DFT results

Al$_3$GaMg$_2$ (#166) was studied in r²SCAN, where its DOS(E$_F$) equals 0.33 per eV per atom. Within r2SCAN+U, pyroxene NaGe$_2$VO$_6$ is found to have a Ge quadrupolar coupling magnitude of 33.1 MHz, a highest pure quadrupole resonance frequency of germanium of 5.48 MHz, a V-site V$_{zz}$ of -8.02 ×10²¹ V/m², an asymmetry parameter of the electric field gradient at V of 0.07, a V quadrupolar coupling magnitude of 10.1 MHz and a highest pure quadrupole resonance frequency of vanadium of 2.16 MHz.